First-principles data

vdW-DF3-opt2 predicts that a two-dimensional (2D) nanosheet of SiP (parallel bilayer, P-on-P stacking) has a binding energy of the two layers of 0.204 J/m².

r²SCAN+rVV10 predicts that C<sub>16</sub>H<sub>15</sub>NO<sub>2</sub> (P-1, #2) has a shear modulus of 4.3 GPa, a Young's modulus of 11.4 GPa, a Poisson ratio of 0.31, a density of 1.34 g/cm³, a hydrostatic bulk modulus of 10.0 GPa and a universal anisotropy index of 3.1.